With a learned potential, quasi-harmonic to first order, at constant pressure, without any electrons' part, on a structure that the potential relaxed and DFT didn't, we obtain for Sc2SnS5 in C2/m a MLIP-predicted specific heat at constant pressure at 300 K of 180.0 J/(mol K).
With a learned potential, quasi-harmonic to first order, at constant pressure, without any electrons' part, on a structure that the potential relaxed and DFT didn't, we obtain for Al$_2$CoO$_4$ spinel a MLIP-predicted specific heat at constant pressure at 300 K of 118.3 J/(mol K). When it is measured, the heat capacity is 132.23 J/(mol K) (298 K).
With a learned potential, quasi-harmonic to first order, at constant pressure, without any electrons' part, on a structure that the potential relaxed and DFT didn't, we obtain for TiSc$_2$O$_5$ in #36 a MLIP-predicted specific heat at constant pressure at 300 K of 147.2 J/(mol K).
Calculations on Ir$_2$SrO$_4$ in #62 with a learned potential, quasi-harmonic to first order, at constant pressure, on a structure that the potential relaxed and DFT didn't yield a MLIP-predicted specific heat at constant pressure at 300 K of 133.0 J/(mol K).
Calculations on GaHf$_2$Sb$_3$ in #115 with a learned potential, quasi-harmonic to first order, at constant pressure, on a structure that the potential relaxed and DFT didn't yield a MLIP-predicted specific heat at constant pressure at 300 K of 147.0 J/(mol K).
With a learned potential, quasi-harmonic to first order, at constant pressure, without any electrons' part, on a structure that the potential relaxed and DFT didn't, we obtain for CoReY in #74 a MLIP-predicted specific heat at constant pressure at 300 K of 72.3 J/(mol K).
With a learned potential, quasi-harmonic to first order, at constant pressure, on a structure that the potential relaxed and DFT didn't, we obtain for orthorhombic ZnSiN$_2$ a MLIP-predicted specific heat at constant pressure at 300 K of 62.8 J/(mol K).
With a learned potential, quasi-harmonic to first order, at constant pressure, without any electrons' part, on a structure that the potential relaxed and DFT didn't, we obtain for PdSc in #221 a MLIP-predicted specific heat at constant pressure at 300 K of 48.6 J/(mol K).